Formula & Space group & Case & Functional & Remark & Mean Fermi speed [10⁵ m/s] \\
\hline
α′-InAg$_{3}$ & Pm-3m & - & r2SCAN+D3(BJ) & - & 12.82 \\
hcp Re & P63/mmc & - & PBEsol & doubtful & 5.163 \\
BiIn2 & Fm-3m & on the lattice of AuIn2 & WC & - & 7.923 \\
CsCl-type AlIr & - & -1.5% biaxial strain parallel to (001), zero out-of-plane strain & optB86b-vdW & doubtful & 3.746 \\